YTlGeI6 (P312) by HSE06 → volume of the conventional unit cell (9 atoms) 403.4 Å³
C4H8N2O5 (Pnma) by r2SCAN+rVV10 → volume of the conventional unit cell (76 atoms) 638.4 Å³, volume per atom 8.400 Å³
TaIr2Al3 (P4/mmm) by r2SCAN → volume of the conventional unit cell 86.79 Å³, number of formula units Z 1
SrLaMn2O6 (I-42m) by r2SCAN+U → volume of the conventional unit cell 230.4 Å³, number of atoms in the cell 20, volume per atom 11.52 Å³
elemental thallium (P63/mmc) by PBE (remark: doubtful: the k-mesh, or the interpolation on it, may be too coarse) → volume of the conventional unit cell 62.97 Å³, number of atoms in the cell 2
ZrAgGe (P4/nmm) by MS2 → volume of the conventional unit cell 108.0 Å³, number of atoms in the cell 6
Ti9N (P-3m1) by r2SCAN → volume of the conventional unit cell (20 atoms) 316.8 Å³, volume per atom 15.84 Å³
LiV2Cl5 (C2221) by r2SCAN+U+rVV10 → volume of the conventional unit cell 653.8 Å³, number of atoms in the cell 32
WMoN2 (P3m1) by PET-OMat-S (machine-learned potential) → volume of the conventional unit cell 47.45 Å³, number of formula units Z 1
Zr2CoS4 (Cm) by MACE-MPA-0 (machine-learned potential) → volume of the conventional unit cell (14 atoms) 270.5 Å³, volume per atom 19.32 Å³
InGa3P3As (P3m1) by GFN1-xTB (tight binding) → volume of the conventional unit cell 186.8 Å³, number of atoms in the cell 8
NiVO3 (Cmcm) by r2SCAN+U → volume of the conventional unit cell 274.2 Å³, number of formula units Z 4
elemental sulfur (P3121) by PET-OMat-S+D3(BJ) (machine-learned potential) → volume of the conventional unit cell (3 atoms) 68.92 Å³, volume per atom 22.97 Å³
CrW (Pm-3m) by r2SCAN → volume of the conventional unit cell (2 atoms) 27.29 Å³
orthorhombic potassium arsenate monobasic by r2SCAN+rVV10 → volume of the conventional unit cell 810.2 Å³, number of atoms in the cell 64, volume per atom 12.66 Å³
full-Heusler MnCo2Sn by HSE12s (remark: doubtful) → volume of the conventional unit cell (Z = 4) 256.8 Å³
BaZnB2O5 (C2) by r2SCAN → volume of the conventional unit cell 237.1 Å³, number of formula units Z 2
ScNi2 (Fd-3m) by MACE-MPA-0 (machine-learned potential) → volume of the conventional unit cell 327.7 Å³, number of formula units Z 8, volume per atom 13.65 Å³
Cs6CoZnCl10 (I-42m) by MACE-MPA-0 (machine-learned potential) → volume of the conventional unit cell (Z = 2) 1316 Å³, volume per atom 36.55 Å³
LiYS2 (R-3m) by r2SCAN → volume of the conventional unit cell (hexagonal axes, 12 atoms) 245.2 Å³
Fe4CoPt2Ni (R3m) by EAM (force field) → volume of the conventional unit cell (hexagonal axes) 280.0 Å³, number of formula units Z 3
Mo5CoRh6 (Immm) by r2SCAN → volume of the conventional unit cell (24 atoms) 340.3 Å³
Cd3PbSSeTe2 (Fmmm) by r2SCAN → volume of the conventional unit cell (64 atoms) 1699 Å³, volume per atom 26.55 Å³
TiCoPtAl (F-43m) by PET-OMat-S (machine-learned potential) → volume of the conventional unit cell (16 atoms) 226.2 Å³, volume per atom 14.14 Å³
coesite (silicon(IV) oxide) by r2SCAN+rVV10 → volume of the conventional unit cell 543.4 Å³, number of atoms in the cell 48, volume per atom 11.32 Å³
Ba3Pd2Bi7 (Cmmm) by r2SCAN+rVV10 → volume of the conventional unit cell (Z = 2) 757.9 Å³
NaHf4N5 (I4/m) by r2SCAN → volume of the conventional unit cell (20 atoms) 231.2 Å³, volume per atom 11.56 Å³
CuSeS (Pmn21) by r2SCAN → volume of the conventional unit cell 107.6 Å³, number of atoms in the cell 6, volume per atom 17.94 Å³
ZrRuAg2 (P4/mmm) by PBEsol → volume of the conventional unit cell 65.80 Å³, number of atoms in the cell 4
MnFe2PdNi2 (Pmmm) by PBEsol → volume of the conventional unit cell 69.83 Å³, number of formula units Z 1, volume per atom 11.64 Å³
Mg2Cd2S3Se (Cmm2) by MACE-MPA-0 (machine-learned potential) → volume of the conventional unit cell 410.7 Å³, number of formula units Z 2
titanium(II) telluride (P-6m2) by PBEsol → volume of the conventional unit cell (Z = 1) 40.86 Å³